Calculated properties

| Formula | Symmetry | Functional | Formation enthalpy [eV/atom] |
|---|---|---|---|
| AgF4K2Rb | Cmcm, no. 63 | r²SCAN | -2.4 |
| O8P2SbV | P21/m, no. 11 | r²SCAN+U | -2.3 |